DFT results

Formula	Symmetry	Case	Theory	Result
dolomite-type SrSnB2O6	#148	at 300 K	r²SCAN	cubic-to-harmonic force ratio in percent at classical thermal displacements 14; four-phonon share of heat-carrying phonon scattering in per cent 7; off-diagonal contribution to lattice thermal conductivity in percent 3
monoclinic Lu2O3	-	at 600 K	r²SCAN	cubic-to-harmonic force ratio in percent at classical thermal displacements 21; four-phonon share of heat-carrying phonon scattering in per cent 17; off-diagonal contribution to lattice thermal conductivity in percent 24
trigonal strontium tantalum oxide Sr4Ta2O9	#165	at 300 K	r²SCAN	cubic-to-harmonic force ratio in percent at classical thermal displacements 16; four-phonon share of heat-carrying phonon scattering in per cent 6; off-diagonal contribution to lattice thermal conductivity in percent 24
ZnSnAs2	R3m	at 600 K	r²SCAN+rVV10	cubic-to-harmonic force ratio in percent at classical thermal displacements 26; four-phonon share of heat-carrying phonon scattering in per cent 22; off-diagonal contribution to lattice thermal conductivity in percent 1
tetragonal titanium platinum aluminum antimonide Ti2Pt2AlSb	#122	at 300 K	r²SCAN	cubic-to-harmonic force ratio in percent at classical thermal displacements 14; four-phonon share of heat-carrying phonon scattering in per cent 3; off-diagonal contribution to lattice thermal conductivity in percent 1
triclinic CuCo2P2O8	#2	at 300 K	r²SCAN+U	cubic-to-harmonic force ratio in percent at classical thermal displacements 14; four-phonon share of heat-carrying phonon scattering in per cent 6; off-diagonal contribution to lattice thermal conductivity in percent 3
La2NiMnO6	P21/c	at 300 K	r²SCAN+U	cubic-to-harmonic force ratio in percent at classical thermal displacements 14; four-phonon share of heat-carrying phonon scattering in per cent 8; off-diagonal contribution to lattice thermal conductivity in percent 11
orthorhombic europium hafnium sulfide EuHfS3	#62	at 300 K	r²SCAN	cubic-to-harmonic force ratio in percent at classical thermal displacements 18; four-phonon share of heat-carrying phonon scattering in per cent 13; off-diagonal contribution to lattice thermal conductivity in percent 8
tetragonal lanthanum platinum oxide La2Pt2O5	#84	at 600 K	r²SCAN	cubic-to-harmonic force ratio in percent at classical thermal displacements 23; four-phonon share of heat-carrying phonon scattering in per cent 8; off-diagonal contribution to lattice thermal conductivity in percent 9
rhombohedral Sc6TeO12	#148	at 600 K	r²SCAN	cubic-to-harmonic force ratio in percent at classical thermal displacements 19; four-phonon share of heat-carrying phonon scattering in per cent 18; off-diagonal contribution to lattice thermal conductivity in percent 26
cubic zinc iridium telluride ZnIr2Te4	#227	at 600 K	r²SCAN+rVV10	cubic-to-harmonic force ratio in percent at classical thermal displacements 21; four-phonon share of heat-carrying phonon scattering in per cent 8; off-diagonal contribution to lattice thermal conductivity in percent 3
YAgO2	P63/mmc	at 300 K	r²SCAN	cubic-to-harmonic force ratio in percent at classical thermal displacements 19; four-phonon share of heat-carrying phonon scattering in per cent 17; off-diagonal contribution to lattice thermal conductivity in percent 1
monoclinic thallium calcium uranium selenide Tl3Ca2USe6	#12	at 300 K	r²SCAN+rVV10	cubic-to-harmonic force ratio in percent at classical thermal displacements 20; four-phonon share of heat-carrying phonon scattering in per cent 15; off-diagonal contribution to lattice thermal conductivity in percent 11
cubic copper iron chromium selenide CuFeCr4Se8	#216	at 600 K	r²SCAN	cubic-to-harmonic force ratio in percent at classical thermal displacements 26; four-phonon share of heat-carrying phonon scattering in per cent 11; off-diagonal contribution to lattice thermal conductivity in percent 5
trigonal cesium gold selenide CsAu3Se2	#164	at 300 K	r²SCAN+rVV10	cubic-to-harmonic force ratio in percent at classical thermal displacements 25; four-phonon share of heat-carrying phonon scattering in per cent 31; off-diagonal contribution to lattice thermal conductivity in percent 20
tetragonal hafnium titanium nitride HfTiN2	#123	at 300 K	r²SCAN	cubic-to-harmonic force ratio in percent at classical thermal displacements 13; four-phonon share of heat-carrying phonon scattering in per cent 15; off-diagonal contribution to lattice thermal conductivity in percent 0.00
tetragonal CaNa2P4O12	#125	at 600 K	r²SCAN	cubic-to-harmonic force ratio in percent at classical thermal displacements 18; four-phonon share of heat-carrying phonon scattering in per cent 20; off-diagonal contribution to lattice thermal conductivity in percent 37
AgCO3	C2/c	at 300 K	r²SCAN	cubic-to-harmonic force ratio in percent at classical thermal displacements 15
ZrP2S6	P42/m	at 300 K	r²SCAN	cubic-to-harmonic force ratio in percent at classical thermal displacements 15; four-phonon share of heat-carrying phonon scattering in per cent 9; off-diagonal contribution to lattice thermal conductivity in percent 8
monoclinic Sc4SeS5	#12	at 600 K	r²SCAN	cubic-to-harmonic force ratio in percent at classical thermal displacements 27; four-phonon share of heat-carrying phonon scattering in per cent 11; off-diagonal contribution to lattice thermal conductivity in percent 11
In5P3S3	Pmm2	at 600 K	r²SCAN+rVV10	cubic-to-harmonic force ratio in percent at classical thermal displacements 26; four-phonon share of heat-carrying phonon scattering in per cent 38; off-diagonal contribution to lattice thermal conductivity in percent 6
rhombohedral zinc indium telluride Zn3In2Te6	#146	at 600 K	r²SCAN+rVV10	cubic-to-harmonic force ratio in percent at classical thermal displacements 29; four-phonon share of heat-carrying phonon scattering in per cent 18; off-diagonal contribution to lattice thermal conductivity in percent 7
orthorhombic manganese tin oxide Mn2SnO4	#74	at 300 K	r²SCAN+U	cubic-to-harmonic force ratio in percent at classical thermal displacements 18; four-phonon share of heat-carrying phonon scattering in per cent 5; off-diagonal contribution to lattice thermal conductivity in percent 3
monoclinic PtMnSbO6	#15	at 600 K	r²SCAN+U	cubic-to-harmonic force ratio in percent at classical thermal displacements 19; four-phonon share of heat-carrying phonon scattering in per cent 7; off-diagonal contribution to lattice thermal conductivity in percent 9